## Li2PdZnO4 (space group P2/m, monoclinic)
PBEsol+DMFT results
calculated energy band gap: 0.98 eV